Computed values

Y₂MnCo₃ in P6₃/mmc by r2SCAN + SOC => magnetocrystalline anisotropy K 0.66 MJ/m³, magnetocrystalline anisotropy (MCA) 0.10 meV per magnetic atom, μ₀H_K 2.1 T, magnetic hardness parameter κ 1.13, theoretical maximum energy product 129 kJ/m³, spin magnetization 0.81 T
W₅Ge₃ in I4/mcm by r2SCAN meta-GGA => shear modulus 97 GPa, Young's modulus of elasticity 259 GPa
CdAlSbSe in R3m, electrons by r2SCAN + SOC (remark: The undoped crystal's own electrons and holes change the coefficient by 10 μV/K or more up to 10¹⁸ per cm³ at 900 K, and the second set's often at heavier doping and lower temperature too. Those values hang on the gap, and on giving electrons and holes the same relaxation time. r2SCAN usually makes a gap too narrow. HSE06 gives these bands a gap of 1.06 eV) => thermopower at 600 K for a doping level of 1e+18 cm⁻³ -330 μV/K, thermopower at 600 K for a doping level of 1e+19 cm⁻³ -153 μV/K, thermopower at 600 K for a doping level of 1e+20 cm⁻³ -50 μV/K
FeCl₃F₄ in P1̄ by r2SCAN+U+rVV10 => volume per atom 18.4 Å3/atom
KHg₂AlBr₄ in P1 by HSE06 hybrid DFT => calculated band gap 2.40 eV
Cu3Mg2OsO6 in C2/m by r2SCAN+U => ρ 6.27 g/cc
Y₂Fe₂B₂CN in P4mm by r2SCAN meta-GGA => volume per atom 12.1 Å3/atom
Mg3TeO6 in R-3, at 600 K by r2SCAN meta-GGA => phonon frequency at which cumulative κ_lat reaches 50% of the total 82 cm^-1, phonon frequency at which cumulative κ_lat reaches 90% of the total 207 cm^-1